First-principles data

With MS0, we obtain for Ti₄IrZn (space group P4/mmm) a unit cell volume (6 atoms) of 94.23 Å³. With DFT-PBEsol, we obtain for Al₂Ir (space group P4/mmm) a unit cell volume (Z = 1) of 51.11 Å³ and a volume per atom of 17.04 Å³.